DFT results

compound  space group  theory  result
Ba$_{2}$UCmO$_{6}$  Fm$\bar{3}$m  r2SCAN+U  main component V$_{zz}$ of the EFG tensor at Ba 0.00 ×10²¹ V/m²; main component V$_{zz}$ of the EFG tensor at U 0.00 ×10²¹ V/m²; principal EFG component V$_{zz}$ at the Cm nucleus 0.00 ×10²¹ V/m²; main component V$_{zz}$ of the EFG tensor at O -1.83 ×10²¹ V/m²; quadrupole asymmetry parameter for oxygen 0.00; O NQCC (absolute value) 1.13 MHz
ScHfAu6  Pmm2  DFT-r2SCAN  main component V$_{zz}$ of the EFG tensor at Sc 0.52 ×10²¹ V/m²; quadrupole asymmetry parameter for scandium 0.84; Sc NQCC (absolute value) 2.79 MHz; highest-frequency Sc NQR line 0.552 MHz
ZnMn$_{3}$O$_{7}$·3H$_{2}$O  R$\bar{3}$  r2SCAN+U+rVV10  main component V$_{zz}$ of the EFG tensor at Zn 0.27 ×10²¹ V/m²; quadrupole asymmetry parameter for zinc 0.00; Zn NQCC (absolute value) 0.806 MHz; highest-frequency Zn NQR line 0.242 MHz; main component V$_{zz}$ of the EFG tensor at Mn 1.77 ×10²¹ V/m²; quadrupole asymmetry parameter for manganese 0.69
ZnPtLaGe$_{2}$  P4/nmm  DFT-r2SCAN  main component V$_{zz}$ of the EFG tensor at La 7.56 ×10²¹ V/m²; quadrupole asymmetry parameter for lanthanum 0.00; La NQCC (absolute value) 37.6 MHz; highest-frequency La NQR line 8.07 MHz; main component V$_{zz}$ of the EFG tensor at Zn -3.51 ×10²¹ V/m²; quadrupole asymmetry parameter for zinc 0.00
AlZn$_{2}$Ni$_{2}$  Imma  DFT-r2SCAN  main component V$_{zz}$ of the EFG tensor at Ni -1.71 ×10²¹ V/m²; quadrupole asymmetry parameter for nickel 0.45; Ni NQCC (absolute value) 6.71 MHz; highest-frequency Ni NQR line 3.47 MHz; main component V$_{zz}$ of the EFG tensor at Al 2.61 ×10²¹ V/m²; quadrupole asymmetry parameter for aluminum 0.45
CuFeCm$_{2}$O$_{6}$  P2$_{1}$/c  r2SCAN+U  main component V$_{zz}$ of the EFG tensor at Cu 0.51 ×10²¹ V/m²; quadrupole asymmetry parameter for copper 0.73; Cu NQCC (absolute value) 2.73 MHz; highest-frequency Cu NQR line 1.48 MHz; main component V$_{zz}$ of the EFG tensor at Fe 1.00 ×10²¹ V/m²; quadrupole asymmetry parameter for iron 0.81
InOF (indium oxyfluoride)  Pmmn  r2SCAN+rVV10  main component V$_{zz}$ of the EFG tensor at In 10.3 ×10²¹ V/m²; quadrupole asymmetry parameter for indium 0.90; In NQCC (absolute value) 193 MHz; highest-frequency In NQR line 29.9 MHz; main component V$_{zz}$ of the EFG tensor at O 3.52 ×10²¹ V/m²; quadrupole asymmetry parameter for oxygen 0.23
InZr$_{5}$Sc$_{2}$  Amm2  DFT-r2SCAN  main component V$_{zz}$ of the EFG tensor at In 1.61 ×10²¹ V/m²; quadrupole asymmetry parameter for indium 0.24; In NQCC (absolute value) 30.1 MHz; highest-frequency In NQR line 4.99 MHz
PtCo$_{2}$Si$_{2}$  P4/mbm  DFT-r2SCAN  main component V$_{zz}$ of the EFG tensor at Co -2.51 ×10²¹ V/m²; quadrupole asymmetry parameter for cobalt 0.76; Co NQCC (absolute value) 25.5 MHz; highest-frequency Co NQR line 5.13 MHz; main component V$_{zz}$ of the EFG tensor at Si 1.69 ×10²¹ V/m²; quadrupole asymmetry parameter for silicon 0.87
Sn$_{6}$Ta$_{6}$Hf  P6/mmm  DFT-r2SCAN  main component V$_{zz}$ of the EFG tensor at Hf -9.46 ×10²¹ V/m²; quadrupole asymmetry parameter for hafnium 0.00; Hf NQCC (absolute value) 771 MHz; highest-frequency Hf NQR line 165 MHz; main component V$_{zz}$ of the EFG tensor at Ta -35.6 ×10²¹ V/m²; quadrupole asymmetry parameter for tantalum 0.79
AlLa$_{4}$Si$_{3}$  Pmm2  DFT-r2SCAN  main component V$_{zz}$ of the EFG tensor at Al 1.08 ×10²¹ V/m²; quadrupole asymmetry parameter for aluminum 0.36; Al NQCC (absolute value) 3.82 MHz; highest-frequency Al NQR line 1.12 MHz
SnMg$_{4}$Si  P4/mmm  DFT-r2SCAN  main component V$_{zz}$ of the EFG tensor at Mg -0.03 ×10²¹ V/m²; quadrupole asymmetry parameter for magnesium 0.38; Mg NQCC (absolute value) 0.146 MHz; highest-frequency Mg NQR line 0.043 MHz; main component V$_{zz}$ of the EFG tensor at Sn 3.45 ×10²¹ V/m²; quadrupole asymmetry parameter for tin 0.00
Al$_{4}$FeY$_{2}$Ge$_{2}$  I4/mmm  DFT-r2SCAN  main component V$_{zz}$ of the EFG tensor at Y 1.05 ×10²¹ V/m²; quadrupole asymmetry parameter for yttrium 0.04; main component V$_{zz}$ of the EFG tensor at Fe 3.96 ×10²¹ V/m²; quadrupole asymmetry parameter for iron 0.06; main component V$_{zz}$ of the EFG tensor at Al 3.91 ×10²¹ V/m²; quadrupole asymmetry parameter for aluminum 0.92
Ni$_{6}$CaGe$_{4}$  P$\bar{6}$m2  DFT-r2SCAN  main component V$_{zz}$ of the EFG tensor at Ca -1.17 ×10²¹ V/m²; quadrupole asymmetry parameter for calcium 0.00; Ca NQCC (absolute value) 1.16 MHz; highest-frequency Ca NQR line 0.248 MHz
AgPtCa  Cmcm  DFT-r2SCAN  main component V$_{zz}$ of the EFG tensor at Ca -1.82 ×10²¹ V/m²; quadrupole asymmetry parameter for calcium 0.87; Ca NQCC (absolute value) 1.80 MHz; highest-frequency Ca NQR line 0.354 MHz; main component V$_{zz}$ of the EFG tensor at Ag 12.9 ×10²¹ V/m²; quadrupole asymmetry parameter for silver 0.03
InZnYSe$_{3}$  Cmcm  r2SCAN+rVV10  main component V$_{zz}$ of the EFG tensor at In 1.26 ×10²¹ V/m²; quadrupole asymmetry parameter for indium 0.89; In NQCC (absolute value) 23.6 MHz; highest-frequency In NQR line 3.67 MHz
HfGeTe$_{3}$  Pnma  r2SCAN+rVV10  main component V$_{zz}$ of the EFG tensor at Hf -8.24 ×10²¹ V/m²; quadrupole asymmetry parameter for hafnium 0.38; Hf NQCC (absolute value) 671 MHz; highest-frequency Hf NQR line 142 MHz; main component V$_{zz}$ of the EFG tensor at Ge -3.07 ×10²¹ V/m²; quadrupole asymmetry parameter for germanium 0.73
AgYF$_{4}$  I4$_{1}$md  DFT-r2SCAN  main component V$_{zz}$ of the EFG tensor at Ag -9.87 ×10²¹ V/m²; quadrupole asymmetry parameter for silver 0.75; main component V$_{zz}$ of the EFG tensor at Y -4.34 ×10²¹ V/m²; quadrupole asymmetry parameter for yttrium 0.74
SrSbO$_{3}$  P2$_{1}$/c  DFT-r2SCAN  main component V$_{zz}$ of the EFG tensor at Sr -5.01 ×10²¹ V/m²; quadrupole asymmetry parameter for strontium 0.21; Sr NQCC (absolute value) 36.9 MHz; highest-frequency Sr NQR line 6.14 MHz
C$_{3}$H$_{4}$CdIN$_{3}$S  P2$_{1}$/c  r2SCAN+rVV10  main component V$_{zz}$ of the EFG tensor at I 43.2 ×10²¹ V/m²; quadrupole asymmetry parameter for iodine 0.06; I NQCC (absolute value) 718 MHz; highest-frequency I NQR line 215 MHz
AgCeBaSeS$_{2}$  Cmcm  r2SCAN+rVV10  main component V$_{zz}$ of the EFG tensor at Ag 3.75 ×10²¹ V/m²; quadrupole asymmetry parameter for silver 0.89; main component V$_{zz}$ of the EFG tensor at Ba -3.17 ×10²¹ V/m²; quadrupole asymmetry parameter for barium 0.63; Ba NQCC (absolute value) 18.1 MHz; highest-frequency Ba NQR line 9.63 MHz
Cs3Sc2US6  C2/m  r2SCAN+rVV10  main component V$_{zz}$ of the EFG tensor at Sc 0.48 ×10²¹ V/m²; quadrupole asymmetry parameter for scandium 0.15; Sc NQCC (absolute value) 2.53 MHz; highest-frequency Sc NQR line 0.541 MHz
La4AsN2  Cmcm  DFT-r2SCAN  main component V$_{zz}$ of the EFG tensor at As -4.87 ×10²¹ V/m²; quadrupole asymmetry parameter for arsenic 0.07; As NQCC (absolute value) 36.6 MHz; highest-frequency As NQR line 18.3 MHz; main component V$_{zz}$ of the EFG tensor at N -1.55 ×10²¹ V/m²
Ga$_{4}$MnHgSe$_{8}$  C2  r2SCAN+rVV10  main component V$_{zz}$ of the EFG tensor at Mn 1.56 ×10²¹ V/m²; quadrupole asymmetry parameter for manganese 0.08; Mn NQCC (absolute value) 12.5 MHz; highest-frequency Mn NQR line 3.74 MHz